{"compound": "SrCaNF", "space_group": "R3m", "method": "r²SCAN", "conduction-band Fröhlich electron–phonon coupling constant": 2.02, "electron-polaron binding energy Eb [meV]": 106, "polaron effective mass m*p (electron) [m0]": 0.62, "hole Fröhlich coupling constant": 7.67, "⟨ħω_LO⟩ [meV]": 51}